Calculated properties

r2SCAN+U+rVV10 run on CsTlWCl6 (P312, no. 149) finished: electron DOS mass mde = 9.6 mₑ, conduction-band effective DOS at 300 K = 7.4e+20 cm⁻³, energy separation to the next conduction band of the same spin = 0.97 eV, hole effective mass = 2.8 mₑ, m*_DOS,h = 5.3 mₑ, valence-band effective DOS at 300 K = 3.1e+20 cm⁻³
HSE06 hybrid DFT run on Cd4TeSeS2 (I-42m, no. 121) finished: calculated direct gap Eg^dir = 1.59 eV, calculated band gap including spin-orbit coupling = 1.43 eV, calculated smallest direct gap including spin–orbit coupling (SOC) = 1.43 eV
r2SCAN+rVV10 run on InSbSe4 (P2/m, no. 10), at 600 K finished: wavenumber below which modes carry 50% of the heat in a polycrystal with 100 nm grains = 53 cm^-1, wavenumber below which modes carry 90% of the heat in a polycrystal with 100 nm grains = 107 cm^-1
MGGAC run on InGa2Al2As5 (I-4m2, no. 119), +1.5% uniaxial strain along [110] finished: calculated band gap Eg = 1.82 eV
r2SCAN meta-GGA run on Pt4In (Cmmm, no. 65) finished: net spin moment = 0.00 μB/atom
r2SCAN+U+rVV10 run on MnGaCl5 (C2/c, no. 15) finished: Néel point = 16 K, magnetic ordering temperature in the mean-field approximation = 50 K, asymptotic Curie temperature = -55 K, magnon band width = 5.3 meV, maximum magnon velocity v_max = 3.5 km/s, magnon velocity (minimum) = 0.26 km/s
r2SCAN meta-GGA run on M'-yttrium tantalate (P2/c, no. 13) finished: strongest IR peak position = 656 cm^-1, IR intensity of the most intense mode = 1081 km/mol, summed IR intensity ΣI_IR = 6026 km/mol, highest infrared-active longitudinal optical mode frequency = 832 cm^-1
PET-MAD-S 1.6 (machine-learned potential) run on ZrHfSi2 (Pmn21) finished: V/N = 17.3 Å³ per atom
r2SCAN meta-GGA run on BiScO3 (C2/c), neutral O vacancy finished: change in net spin moment caused by a single vacancy = 0.00 μB
r2SCAN+rVV10 run on Cs3GaTe3 (C2/m) finished: electron DOS mass mde = 1.5 mₑ, conduction-band effective DOS at 300 K = 4.8e+19 cm⁻³, energy difference between the first and second conduction bands = 0.53 eV, hole effective mass = 2.9 mₑ, m*_DOS,h = 3.1 mₑ, valence-band effective DOS at 300 K = 1.3e+20 cm⁻³
r2SCAN meta-GGA run on Ca2Rh5AlB2 (P4/mbm) finished: density of states at the Fermi level = 0.29 per eV per atom
r2SCAN+rVV10 run on NaTlIn2Br4 (P2/m, no. 10) finished: 4p-projected electron count per Br site in the occupied bands = 5.4, normalized first moment of the occupied Br 4p projected density of states about the VBM = -3.19 eV
r2SCAN meta-GGA run on TaMo2 (I4/mmm, no. 139) (remark: metallic, and in good metals electrons carry most of the heat) finished: Pugh's ductility index (B/G) = 2.19, longitudinal sound velocity = 5.68 km/s, speed of sound (transverse waves) = 3.03 km/s, average speed of sound = 3.38 km/s, θ_Debye = 397 K, amorphous limit of the lattice thermal conductivity = 1.0 W m-1 K-1
r2SCAN meta-GGA run on Gd5Y3O12 (I2_12_12_1, no. 24), at 600 K finished: κL along a = 4.9 W m-1 K-1, b-direction phonon thermal conductivity kph = 4.9 W m-1 K-1, lattice thermal conductivity along the c axis = 4.7 W m-1 K-1
EV93 run on SrCaTiO4 (Cmcm), on the lattice of SrCaGeO4 (remark: doubtful) finished: me* = 0.62 mₑ
r2SCAN meta-GGA run on Y4CTe2Se (P2/m, no. 10) finished: average Y Bader charge = 1.72 e, average C Bader charge = -2.45 e, average Te Bader charge = -1.41 e, average Se Bader charge = -1.60 e